{"compound": "TaRh5Al4", "space_group": "P4/mmm", "method": "r2SCAN", "bulk modulus [GPa]": 226}
{"compound": "CrMn3", "space_group": "No. 221", "method": "LDA", "computed band gap [eV]": 0.00}
{"compound": "(0 0 1)-oriented LaMnNiGe2 surface", "space_group": "No. 119", "system": "terminated by a half-occupied layer of La, with Ge beneath", "method": "r2SCAN", "tensile surface stress averaged over directions [N/m]": 0.8}
{"compound": "Rb2Sr(SeO4)2", "space_group": "R-3m", "system": "holes", "method": "HSE06+SOC", "remark": "The holes are so heavy that they may hop rather than move in bands, which the calculation assumes", "highest power factor over relaxation time (300 K) [×10¹⁰ W/(m K² s)]": 14, "highest power factor over relaxation time (600 K) [×10¹⁰ W/(m K² s)]": 16, "highest power factor over relaxation time (900 K) [×10¹⁰ W/(m K² s)]": 15}
{"compound": "Cs3Ag2NpBr9", "space_group": "No. 164", "method": "r2SCAN+rVV10", "computed band gap [eV]": 0.50}
{"compound": "Bi3SbSe6", "space_group": "R3m", "method": "r2SCAN+rVV10", "density [g/cm³]": 7.09, "energy above competing phases [meV/atom]": 8, "cohesive energy [eV/atom]": 3.06}
{"compound": "Im-3m Ta(110) on P-4m2 AlGaAs2(100) [zincblende (110)]", "method": "r2SCAN+rVV10", "remark": "this method failed a lab check: work of separation", "work of separation [J/m²]": 2.73}
{"compound": "CsCeHgS3", "space_group": "Cmcm", "method": "r2SCAN+rVV10", "energy above hull [meV/atom]": 1, "cohesive energy [eV/atom]": 4.04, "density [g/cm³]": 5.30, "formation energy with spin-orbit coupling [eV/atom]": -1.530}
{"compound": "MgPdAuSn", "space_group": "No. 216", "method": "r2SCAN", "interband ε2 (3 eV)": 11, "interband ε2 (5 eV)": 5.6}
{"compound": "Hf3Pd2Al7", "space_group": "No. 166", "method": "r2SCAN", "shear modulus [GPa]": 90.9, "Young's modulus [GPa]": 224, "Poisson ratio": 0.23, "density [g/cm³]": 7.84, "hydrostatic bulk modulus [GPa]": 139, "universal anisotropy index": 0.03}
{"compound": "cubic BAs", "space_group": "F-43m", "method": "HSE06+D3", "net magnetic moment [μB/atom]": 0.00}
{"compound": "TlBaClF4", "space_group": "No. 12", "method": "r2SCAN", "energy above hull [meV/atom]": 116, "cohesive energy [eV/atom]": 3.93, "density [g/cm³]": 4.37, "formation energy with spin-orbit coupling [eV/atom]": -2.644}
{"compound": "TbPdZn", "space_group": "No. 189", "method": "r2SCAN", "elastic constant (C11) [GPa]": 132, "elastic constant (C12) [GPa]": 76.5, "elastic constant (C13) [GPa]": 84.3, "elastic constant (C33) [GPa]": 118, "elastic constant (C44) [GPa]": 32.0}
{"compound": "FeSbO4", "space_group": "I-4m2", "method": "r2SCAN", "Neel temperature [K]": 336, "mean field temperature [K]": 841, "Curie Weiss temperature [K]": -894, "magnon bandwidth [meV]": 92, "fastest magnon speed [km/s]": 38}
{"compound": "BaBiSe2F", "space_group": "No. 129", "method": "r2SCAN+rVV10", "energy above hull [meV/atom]": 26, "cohesive energy [eV/atom]": 4.18, "density [g/cm³]": 6.49, "formation energy with spin-orbit coupling [eV/atom]": -1.923}
{"compound": "amorphous SnO2-Ga2O3-In2O3-ZnO (24.7 mol% ZnO, 18.5 mol% Ga2O3 and 18.5 mol% In2O3, balance SnO2)", "method": "r2SCAN+rVV10", "remark": "a learned potential made the glass", "electronic dielectric constant": 4.17, "static dielectric constant": 13.8}